Calculations on C6H5N2O6Rb (P21/c) with r2SCAN+rVV10 shifted to the HSE06 gap yield a refractive index in the long-wavelength limit of 1.93, a high-frequency dielectric constant of 3.72, an index of refraction at 589 nm of 2.12, a long-wavelength birefringence of 0.762, a birefringence Δn at 589 nm of 1.113 and an E_onset (direct absorption, α = 1/μm) of 2.92 eV.

With r2SCAN, we obtain for Zn2AuCu2PtTi2 (P-4m2) a σ_abs/V for a small spherical nanoparticle in water at λ = 400–700 nm of 16 μm²/μm³ and a σ_abs/V for a small spherical nanoparticle in water at λ = 700–1350 nm of 5.3 μm²/μm³.